DFT (r2SCAN) predicts that VMnP [P-62m] has a real part of the dielectric function at 633 nm of -2.3 and an imaginary part of the dielectric function at 633 nm of 26.

hybrid DFT (HSE06) gives CdZn2SSe2 [Cm, monoclinic] a G_VRH of 25.30 GPa, a modulus of elasticity (Hill average) of 66.69 GPa, a Poisson's ratio ν_H in the Hill approximation of 0.318, a longitudinal wave speed c_L in a polycrystal of 4.336 km/s, an aggregate shear-wave velocity V_S of 2.240 km/s and a Debye temperature derived from elastic moduli of 259.7 K.

DFT (PBEsol) predicts that Hf2MoSi2 [C2/m, monoclinic] has a mean distance d_avg of the 4 nearest atoms from the Mo site of 2.475 Å.

r2SCAN with HSE06's shift predicts that amorphous Ti0.41Sr0.31Zr0.28O1.69 (remark: a learned potential made the glass) has a computed Tauc gap energy E_T of 4.558 eV and a refractive index (633 nm) of 2.082.

DFT (r2SCAN) gives Ta6W [C2/m, monoclinic] a mean Bader atomic volume of tantalum of 17.4 Å3 and a mean Bader atomic volume of tungsten of 19.8 Å3.

r2SCAN+rVV10 predicts that Fr5USe5 [C2/m] has a size of the spin moment per uranium atom with spin-orbit interaction included of 1.26 μB.

DFT (r2SCAN) predicts that RbNa3WO5 [C2/m, monoclinic] has a SOC-corrected cohesive energy of 4.73 eV/atom.

SevenNet-0 (machine-learned potential) gives ZnB2GeO6 [R-3] an average volume per atom of 9 A^3/atom.

vdW-DF3-opt1 gives WAu2Ag [P4/mmm, tetragonal] an average volume per atom of 17 A^3/atom.

DFT (LDA) gives Ce2Pd2In [P4/mbm, tetragonal] (remark: doubtful) a magnetic moment of 0.0 μ_B/atom.

r2SCAN+rVV10 gives C15H18ClNO2 [P21, monoclinic] an average volume per atom of 9 A^3/atom.

r2SCAN + spin-orbit coupling predicts that hole carriers in LaTa3O9 [C2/m, monoclinic] has a thermoelectric power (TEP) at 600 K with doping of 1e+18 per cubic centimetre of 768 μV/K, a thermoelectric power (TEP) at 600 K with doping of 1e+19 per cubic centimetre of 569 μV/K, a thermoelectric power (TEP) at 600 K with doping of 1e+20 per cubic centimetre of 371 μV/K and a thermoelectric power (TEP) at 600 K with doping of 1e+21 per cubic centimetre of 173 μV/K.

r2SCAN with HSE06 band edges predicts that a Hf self-interstitial in ordered Hf0.25Zr0.75O2 [I-42m, tetragonal] (remark: further charges may be stable) has a photoluminescence linewidth at room temperature for recombination of a valence-band hole with the defect in charge state +3 of 0.57 eV.

DFT (r2SCAN) predicts that Mn2TaGa [P4/mmm, tetragonal] has a principal component of the electric field gradient at the manganese site of -1.50 ×10²¹ V/m², an EFG asymmetry parameter η at the Mn site of 0.00, a magnitude of C_Q(Mn) of 11.9 MHz, a highest Mn NQR frequency of 3.58 MHz, a principal component of the electric field gradient at the tantalum site of 13.2 ×10²¹ V/m² and an EFG asymmetry parameter η at the Ta site of 0.00.

DFT (r2SCAN) gives SrCrN2 [Cmce] a 3d-projected electron count per Cr site in the occupied bands of 4.4, a centroid of the occupied Cr 3d PDOS (E_F = 0) of -3.76 eV, a 2p-projected electron count per N site in the occupied bands of 4.3 and a centroid of the occupied N 2p PDOS (E_F = 0) of -4.39 eV.

r2SCAN+U predicts that NiCo2SiO4 [Cm] has a conduction-band effective mass of 0.54 mₑ.